tetragonal Hf$_8$Te$_7$ [I4mm, no. 107] by r²SCAN+D4 → layer exfoliation energy 18.7 meV/Å², exfoliation energy excluding the vdW contribution 7.5 meV/Å²